triclinic Ba2NiTe4O10Cl2 [#2] / r2SCAN+U / max. phonon frequency 771 cm-1 / highest LO phonon frequency at Γ 771 cm-1 / arithmetic mean of the phonon frequencies 290 cm-1 / θ_D (from mean phonon frequency) 557 K / largest phonon band gap 87 cm-1 / E_ZPE 54.0 meV atom⁻¹
monoclinic C9H5CrNO4 [#14], hole self-trapping / r2SCAN+rVV10 / stabilisation energy of the self-trapped state 0.24 eV / height of the level above the top of the valence band 0.54 eV / distortion energy E_dist 0.30 eV / hopping barrier 0.11 eV
trigonal Ge3Te2Se [#156] / HSE06 + SOC / a-axis electrical conductivity per relaxation time σ/τ of the undoped material at 300 K 5.6e-05 ×10¹⁸ per Ω m s / a-axis electrical conductivity per relaxation time σ/τ of the undoped material at 600 K 0.039 ×10¹⁸ per Ω m s / a-axis electrical conductivity per relaxation time σ/τ of the undoped material at 900 K 0.48 ×10¹⁸ per Ω m s / c-axis electrical conductivity per relaxation time σ/τ of the undoped material at 600 K 0.044 ×10¹⁸ per Ω m s / c-axis electrical conductivity per relaxation time σ/τ of the undoped material at 900 K 0.48 ×10¹⁸ per Ω m s
monoclinic SrPoO3 [#14] / r2SCAN / energy above the hull (EAH) 0.0 meV atom⁻¹ / crystal binding energy relative to isolated atoms 4.45 eV/atom / volumetric mass density 6.57 g/cm3 / formation energy per atom including spin-orbit coupling -1.846 eV/atom
tetragonal STO (SrTiO3) [#99] / r2SCAN / P_s 18.6 μC cm⁻² / ferroelectric switching barrier (upper bound) 0.2 meV atom⁻¹ / upper bound on the polar well depth 0.2 meV atom⁻¹ / energy of the nonpolar reference structure relative to the polar phase 0.2 meV atom⁻¹
Ag3O2(CO3)2 [P21/c] / r2SCAN / effective mass of electrons 5.30 mₑ
orthorhombic lithium technetium nitride Li5TcN4 [#59] / r2SCAN / energy above the hull (EAH) 0.0 meV atom⁻¹ / crystal binding energy relative to isolated atoms 4.03 eV/atom / volumetric mass density 2.95 g/cm3
CsNdO2 [P63/mmc], at 300 K / r2SCAN / phonon thermal conductivity (κ_ph) 5.4 W/(m·K) / phonon thermal conductivity of the isotopically pure crystal 5.5 W/(m·K) / lattice contribution to the thermal conductivity with 100 nm grains 4.1 W/(m·K) / phonon thermal diffusivity 2.9 mm²/s / constant-volume heat capacity 1.84 MJ/(m³ K) / heat-capacity-weighted phonon–phonon linewidth in per cent of frequency 2.7
monoclinic cobalt rhodium sulfide CoRhS4 [#14] / HSE06 / computed band gap E_g 0.0 eV
rhombohedral nickel copper silicide Ni3Cu2Si2 [#166] / r2SCAN / Drude plasma frequency 5.62 eV / root-mean-square Fermi velocity 6.51 ×10⁵ m/s / ρλ 10.5 ×10⁻¹⁶ Ω m² / min. plasma freq. 4.20 eV / maximum plasma frequency 6.21 eV / ρ_0λ along the best axis 9.01 ×10⁻¹⁶ Ω m²
orthorhombic lanthanum hafnium oxide La2HfO5 [#62], electron carriers / HSE06 + SOC / S at carrier concentration 1e+18 cm⁻³ and T = 900 K -582 μV/K / S at carrier concentration 1e+19 cm⁻³ and T = 900 K -386 μV/K / S at carrier concentration 1e+20 cm⁻³ and T = 900 K -206 μV/K / S at carrier concentration 1e+21 cm⁻³ and T = 900 K -96 μV/K
trigonal barium strontium oxide Ba2SrO3 [#164] / r2SCAN + SOC / electronic band gap at the r2SCAN+SOC level 2.73 eV
CrPaS4 [C2/c] / r2SCAN / formation enthalpy -1.4 eV/atom
Pm-3m Ti3AlC (100)/Pm-3m CsPbCl3 (100) / r2SCAN+rVV10 with HSE06 band edges (remark: this method failed a lab check: a barrier's change between two metals on one substrate) / Schottky barrier Φ_p 1.28 eV
trigonal barium calcium magnesium phosphide BaCaMgP2 [#156], temperature: 300 / r2SCAN / lattice thermal conductivity along the most conductive direction at 300 K (BTE, r2SCAN) 2.84 W/(m·K) / isotropic average of the lattice thermal conductivity tensor at 300 K without isotopic disorder (phonon Boltzmann equation, r2SCAN meta-GGA) 2.75 W/(m·K) / relative weight of four-phonon processes in the scattering of heat-conducting phonons at 300 K (r2SCAN Boltzmann transport) 5.1 % / phonon mean free path at which the normalized cumulative κ_L reaches 0.5 (BTE with r2SCAN, T = 300 K) 38.0 nm / κ_ph,a (300 K, r2SCAN BTE) 2.84 W/(m·K) / phonon thermal conductivity along b at 300 K from r²SCAN Boltzmann transport calculations 2.84 W/(m·K)
K2YTlI6 [R3] / PBEsol (remark: without LO-TO splitting) / highest Γ-point phonon frequency 153 cm-1
rhombohedral Zr-Pt compound Zr3Pt4 (10-11) [#148], Pt-terminated, with Zr, Zr, Pt and Pt beneath / r2SCAN / electron work function 3.8 eV
tetragonal barium strontium telluride BaSr4Te5 [#139], for T = 300 K / r2SCAN+rVV10 / phonon frequency below which 50% of the heat is carried 54 cm-1 / phonon frequency below which 90% of the heat is carried 88 cm-1
trigonal K6OPo2 [#164] / r2SCAN / formation enthalpy -1.1 eV/atom
BaFeN3 [C2/m] / r2SCAN / electric field gradient V_zz at Ba 4.02 ×10²¹ V/m² / EFG asymmetry parameter η at the Ba site 0.49 / absolute value of the nuclear quadrupole coupling constant of barium 22.9 MHz / highest zero-field quadrupole resonance frequency of the Ba nuclei 11.9 MHz / electric field gradient V_zz at Fe 10.7 ×10²¹ V/m² / EFG asymmetry parameter η at the Fe site 0.92
orthorhombic La-Sc-Ag compound La5ScAg6 [#71] / r2SCAN / width of the hyperbolic region 0.00 eV / mean ε2 over 800–2500 nm (interband only, no Drude term) 32
Ru2Ni6SiGe3 [Pm] / PBEsol / volume 12 Å³ per atom
orthorhombic cesium lithium neptunium sulfide CsLiNpS3 [#63] / r2SCAN+rVV10 / computed band gap E_g 1.2 eV
(NO2)BiF6 [Cmmm] / r2SCAN+rVV10 shifted to the HSE06 gap / E_onset (direct absorption, α = 1/μm) 5.40 eV / computed onset energy in excess of the band gap E_g 0.33 eV / E_onset (direct absorption, α = 10/μm) 5.76 eV / absorption coefficient at 589 nm from direct transitions 0.00 per μm / maximum theoretical PV efficiency for a 0.5-micrometer-thick absorber (direct absorption only) 0.0 %
Mg3CdZn3O7 [R3m], +2.4% biaxial strain in the (0001) plane / PBEsol / harmonic average of the effective mass of holes over crystal directions 0.597 mₑ / E_strain 9.509 meV atom⁻¹ / average in-plane stress (σ_xx + σ_yy)/2 (tensile > 0) 5.130 GPa
Pb(VO)2(PO4)2 [P21/c] / r2SCAN+U / magnetic moment per atom 0.0 μB/atom
Ga5AlPN5 [P3m1] / rev-vdW-DF2 / computed band gap E_g 0.0 eV
orthorhombic Nb-V-Mo compound NbVMo [#74] / r2SCAN / V–Mo nearest-neighbor distance 2.57 Å / Nb–V nearest-neighbor distance 3.01 Å
K6YZr4Se10 [R3m] / r2SCAN+rVV10 (remark: the magnetic order is undecided) / maximum magnetic moment on an individual atom 0.23 μ_B / saturation magnetic polarisation J_s 0.02 T / absolute value of the spin polarization at E_F 12 %
Eu(OH)I [C2/m] / r2SCAN (remark: without LO-TO splitting) / highest Γ-point phonon frequency 3745 cm-1
Ba2InNbO6 [Fm-3m] / HSE06 / computed band gap E_g 5.1 eV
Zn2Ge [Fm-3m] / HSE06 / bulk modulus B 68 GPa